Calculated properties

* AgRhTeO₆ (space group No. 163): r²SCAN mean local plus induced spin moment per Rh atom 1.39 μB
* Na₃VO₄·3H₂O (space group No. 146), at 300 K: r²SCAN phonon frequency below which 50% of the heat is carried 68 cm-1, phonon frequency below which 90% of the heat is carried 174 cm-1
* LaAg3F12 (space group R-3c): r²SCAN energy above the hull (EAH) 39 meV atom⁻¹, crystal binding energy relative to isolated atoms 3.40 eV atom⁻¹, density 5.31 g/cm³
* Cs₃ReF₈ (space group No. 186): HSE computed lowest direct bandgap 4.10 eV
* LaCu3 (space group Pmmn): r²SCAN L* value 80, CIE 1976 a* coordinate 6, color parameter b* 7, CIE 1976 a,b chroma 9
* AuIn₅Se₈ (space group No. 111): r2SCAN+rVV10 per-atom electron population of the occupied Au(5d) states 9.7, DOS-weighted average of E − E_VBM over occupied Au 5d states -2.79 eV, per-atom electron population of the occupied In(5s) states 1.0, DOS-weighted average of E − E_VBM over occupied In 5s states -6.45 eV, per-atom electron population of the occupied In(5p) states 1.6, per-atom electron population of the occupied Se(4p) states 4.5
* HfAgZn₂ (space group No. 225): HSE formation energy 0.0 eV atom⁻¹
* YSc₄As₅ (space group No. 71): r²SCAN compression modulus 89 GPa
* Ba₂ZrW₂N₆ (space group No. 166): r²SCAN closest W–N contact distance 1.82 Å, closest Zr–N contact distance 2.20 Å, closest Ba–N contact distance 3.13 Å
* Sr2RhGa2 (space group C2/m): r²SCAN unscreened plasma frequency 2.92 eV, root-mean-square Fermi velocity 3.95 ×10⁵ m/s, ρλ 24.9 ×10⁻¹⁶ Ω m², lowest plasma frequency ωp 1.61 eV, largest intraband plasma frequency 3.98 eV, ρ × λ (best axis) 14.7 ×10⁻¹⁶ Ω m²
* FePdAu₂ (space group No. 123): r²SCAN site-projected magnetic moment of Fe 3.30 μB, site-projected magnetic moment of Pd 0.09 μB, site-projected magnetic moment of Au 0.05 μB
* FrBi2Cl7 (space group Cmmm): r2SCAN+rVV10 average electron effective mass 0.25 mₑ